orthorhombic Ca2MgBiSb (space group Cmc21) was studied in HSE06 + SOC, where its intrinsic Seebeck coefficient along the a axis at room temperature equals -502 μV K⁻¹, its intrinsic Seebeck coefficient along the a axis at 600 K equals -325 μV K⁻¹, its intrinsic Seebeck coefficient along the a axis at 900 K equals -251 μV K⁻¹, its intrinsic Seebeck coefficient along the b axis at room temperature equals 366 μV K⁻¹, its intrinsic Seebeck coefficient along the b axis at 600 K equals 193 μV K⁻¹ and its intrinsic Seebeck coefficient along the b axis at 900 K equals 148 μV K⁻¹.

Ca2ZnAl2Si3 (space group P3m1) was studied in r2SCAN meta-GGA, where its cell volume per atom equals 21.1 Å³/atom.

orthorhombic Ba6Ir5O16 (space group Cmce) was studied in r2SCAN meta-GGA, where its mean atoms-in-molecules (AIM) charge on Ba equals 1.62 e, its mean atoms-in-molecules (AIM) charge on Ir equals 1.61 e and its mean atoms-in-molecules (AIM) charge on O equals -1.11 e.

Within r2SCAN+rVV10, hexagonal Ho(0001) covered by hexagonal SrAg5(0001) is found to have a work of separation of 2.36 J/m^2, a shortest interatomic distance across the interface of 2.86 angstrom and a contact potential difference of 0.91 eV.